DFT results

| crystal | symmetry | functional | remark | result |
|---|---|---|---|---|
| Mg2HgTe3 | Cc, no. 9 | r2SCAN+SOC | - | intrinsic conductivity per unit relaxation time (σ/τ) along the best-conducting principal axis at T = 900 K 0.00048 ×10¹⁸ per Ω m s; undoped electrical conductivity over relaxation time along the second principal axis at 900 K 0.00038 ×10¹⁸ per Ω m s; undoped σ/τ along the least conducting axis at 900 K 0.00037 ×10¹⁸ per Ω m s |
| Ba2SnSbAs | P21/m, no. 11 | HSE06+SOC | - | intrinsic conductivity per unit relaxation time (σ/τ) along the best-conducting principal axis at T = 300 K 0.012 ×10¹⁸ per Ω m s; intrinsic conductivity per unit relaxation time (σ/τ) along the best-conducting principal axis at T = 600 K 0.50 ×10¹⁸ per Ω m s; intrinsic conductivity per unit relaxation time (σ/τ) along the best-conducting principal axis at T = 900 K 2.2 ×10¹⁸ per Ω m s; undoped electrical conductivity over relaxation time along the second principal axis at 300 K 0.0043 ×10¹⁸ per Ω m s; undoped electrical conductivity over relaxation time along the second principal axis at 600 K 0.16 ×10¹⁸ per Ω m s; undoped electrical conductivity over relaxation time along the second principal axis at 900 K 0.63 ×10¹⁸ per Ω m s |
| CuAlTeS | Cc, no. 9 | r2SCAN+SOC | - | intrinsic conductivity normalised by the relaxation time τ at 900 K 9.7e-05 ×10¹⁸ per Ω m s |
| 3R-tungsten diselenide | R3m, no. 160 | HSE06+SOC | - | intrinsic σ/τ along the a axis at 900 K 0.0025 ×10¹⁸ per Ω m s; intrinsic σ/τ along c at 900 K 0.0017 ×10¹⁸ per Ω m s |
| LiNbO3-type PbZnO3 | R3c, no. 161 | HSE06+SOC | - | intrinsic conductivity normalised by the relaxation time τ at 900 K 0.011 ×10¹⁸ per Ω m s |
| CaPtSi | P213, no. 198 | r2SCAN+SOC | The undoped crystal's own electrons and holes change the coefficient by 10 μV/K or more up to 10²¹ per cm³ at 300 K, up to 10²¹ at 600 K and up to 10²¹ at 900 K, and the second set's often at heavier doping and lower temperature too. Those values hang on the overlap, and on giving electrons and holes the same relaxation time. HSE06 gives these bands no gap | intrinsic conductivity normalised by the relaxation time τ at 300 K 150 ×10¹⁸ per Ω m s; intrinsic conductivity normalised by the relaxation time τ at 600 K 150 ×10¹⁸ per Ω m s; intrinsic conductivity normalised by the relaxation time τ at 900 K 150 ×10¹⁸ per Ω m s |
| PdV2O6 | C2/c, no. 15 | HSE06+SOC | - | intrinsic conductivity per unit relaxation time (σ/τ) along the best-conducting principal axis at T = 900 K 5.1e-05 ×10¹⁸ per Ω m s; undoped electrical conductivity over relaxation time along the second principal axis at 900 K 1.3e-05 ×10¹⁸ per Ω m s; undoped σ/τ along the least conducting axis at 900 K 1.2e-05 ×10¹⁸ per Ω m s |
| rock-salt lead selenide | Fm-3m, no. 225 | r2SCAN+SOC | The undoped crystal's own electrons and holes change the coefficient by 10 μV/K or more up to 10¹⁸ per cm³ at 300 K, up to 10¹⁹ at 600 K and up to 10²⁰ at 900 K, and the second set's often at heavier doping and lower temperature too. Those values hang on the gap, and on giving electrons and holes the same relaxation time. r2SCAN usually makes a gap too narrow. HSE06 gives these bands a gap of 0.14 eV | intrinsic conductivity normalised by the relaxation time τ at 300 K 0.30 ×10¹⁸ per Ω m s; intrinsic conductivity normalised by the relaxation time τ at 600 K 1.4 ×10¹⁸ per Ω m s; intrinsic conductivity normalised by the relaxation time τ at 900 K 3.6 ×10¹⁸ per Ω m s |